At the DFT-PBEsol level, a neutral silicon vacancy (site 2 of 3) in NbTi3Si3Ge [Pm] (32-atom cell) shows a mean radial displacement of the defect's first coordination shell (positive outward) of -0.028 Å and a largest displacement of a host atom of 0.109 Å.

At the DFT-r2SCAN level, a neutral N vacancy (next to 2 In, 3 Sc and 1 Y) in YSc2InN4 [P2/m] (32-atom cell) shows a mean radial displacement of the defect's first coordination shell (positive outward) of 0.044 Å and a largest displacement of a host atom of 0.140 Å.

According to DFT-r2SCAN, a neutral gallium antisite on the zinc site (next to 2 Ga and 1 Zn) in Ba3Zn4Ga2 [C2/m] (27-atom cell) has a mean radial displacement of the defect's first coordination shell (positive outward) of -0.038 Å and a largest displacement of a host atom of 0.064 Å.

According to DFT-HSE06, a neutral Cl vacancy in KLiCu2Cl4 [I222] (32-atom cell) has a mean radial displacement of the defect's first coordination shell (positive outward) of 0.619 Å and a largest displacement of a host atom of 1.197 Å.

At the DFT-r2SCAN level, a neutral zirconium vacancy (next to 3 Al, 12 Ni and 1 Zr) in Zr3Ni8Al [Cm] (36-atom cell) shows a mean radial displacement of the defect's first coordination shell (positive outward) of -0.126 Å and a largest displacement of a host atom of 0.702 Å.